{"compound": "HfIn2Ga", "space_group": "I-4m2", "system": "on the lattice of HfIn2Al", "method": "HISS", "density of states within about 0.2 eV of the Fermi level [states/eV per atom]": 0.252, "mean Fermi velocity [10⁵ m/s]": 9.032}
{"compound": "TaRhCoPt", "space_group": "Pmmm", "system": "+1% uniaxial strain along [001]", "method": "PBEsol+SOC", "density of states within about 0.2 eV of the Fermi level [states/eV per atom]": 0.542, "largest spin moment on one atom [μB]": 0.678, "largest orbital moment on one atom, in size [μB]": 0.018}
{"compound": "Cu2Ca2AsSb", "space_group": "P-6m2", "system": "+2.4% biaxial strain parallel to (10-10)", "method": "r2SCAN+SOC", "density of states within about 0.2 eV of the Fermi level [states/eV per atom]": 0.147, "energy relative to the unstrained cell [meV/atom]": 9.154, "mean in-plane stress, positive in tension [GPa]": 2.732}
{"compound": "RhCr3", "space_group": "Pm-3m", "method": "TASK", "density of states within about 0.2 eV of the Fermi level [states/eV per atom]": 1.261, "mean Fermi velocity [10⁵ m/s]": 4.121}
{"compound": "ScRhPtSn", "space_group": "I-4m2", "method": "LAK", "density of states within about 0.2 eV of the Fermi level [states/eV per atom]": 0.299, "mean Fermi velocity [10⁵ m/s]": 3.628}
{"compound": "ZnAuLaCa", "space_group": "F-43m", "system": "(110) slab, thickness t = 7.7 Å", "method": "HSE06", "density of states within about 0.2 eV of the Fermi level [states/eV per atom]": 0.759}
{"compound": "Ag3NiMg2", "space_group": "R-3m", "system": "keeping the Mg2NiCu3 lattice", "method": "TM", "density of states within about 0.2 eV of the Fermi level [states/eV per atom]": 0.360}
{"compound": "Al5Si", "space_group": "Cmmm", "method": "r2SCAN", "density of states within about 0.2 eV of the Fermi level [states/eV per atom]": 0.365}